DFT (r2SCAN) gives monoclinic Bi₂FeGaO₆ in Cm an AFM–PM transition temperature TN of 139 K, a mean-field critical temperature of 416 K, a ΘCW of -426 K, a magnon bandwidth W of 45 meV, a maximum magnon velocity of 25 km/s and a velocity of the slowest spin waves of 6.6 km/s. HSE03 predicts that In4AlSb5 in Imm2 has an electron band mass of 0.03 m_0.